Simulation summary

We ran r²SCAN+U on rhombohedral Cu₄Co₃AlO₈ (space group R-3m, #166) and found that its calculated bandgap is 1.71 eV.
We ran DFT-HSE06 on monoclinic Cs₃PrPm₂S₆ (space group C2/m, #12) (remark: 4f levels left out) and found that its calculated bandgap is 3.00 eV.
When rhombohedral NdFe₁₂B₆ (space group R-3m, #166) is calculated with DFT-r2SCAN (remark: 4f levels left out), the calculated bandgap is 0.00 eV.
When CuGe2N3 (space group Cmc21) is calculated with r²SCANh, the calculated bandgap is 1.21 eV.
When monoclinic SnN₂I₂ (space group C2/m, #12) is calculated with DFT-HSE06, the calculated bandgap is 2.71 eV.
We ran HISS on the (11-20) facet of rhombohedral Cd₃ZnS₄ (space group R3m, #160) (6.0 Å thick) and found that its calculated bandgap is 3.30 eV.
When rhombohedral Ga₄NAs₂P (space group R3m, #160) (at 7.5 GPa) is calculated with DFT-r2SCAN, the calculated bandgap is 0.00 eV.
When tetragonal Ba₂Pd₄Ga₃Ge (space group P-4m2, #115) is calculated with DFT-r2SCAN, the calculated bandgap is 0.00 eV.
We ran DFT-HSE06 on tetragonal Mg₁₀PtBi₄ (space group I4/m, #87) and found that its calculated bandgap is 0.61 eV.
When trigonal CsNO₂ (space group P3₁21, #152) is calculated with DFT-HSE06, the calculated bandgap is 4.29 eV.
We ran DFT-PBEsol on LiIr2As (space group Fm-3m) and found that its calculated bandgap is 0.00 eV.
When monoclinic In₃GaTeS₃ (space group Pm, #6) (-0.5% (001) biaxial strain) is calculated with MS-PBEl, the calculated bandgap is 1.21 eV.
When orthorhombic TiAg₂ (space group Cmcm, #63) is calculated with DFT-HSE06 (remark: not the ground state), the calculated bandgap is 0.00 eV.
When cubic HfIrPdIn (space group F-43m, #216) is calculated with DFT-HSE06, the calculated bandgap is 0.00 eV.
When monoclinic BaLu₆Ge₇O₂₄ (space group P2₁/m, #11) is calculated with DFT-HSE06, the calculated bandgap is 5.54 eV.
When trigonal BaMgO₂ (space group P3₁21, #152) is calculated with GW (G0W0@r²SCAN), the calculated bandgap is 5.45 eV.